Simulation summary

AlGaS5 [I-4]; hybrid DFT (HSE06); unit-cell volume (Z = 2): 298.7 Å³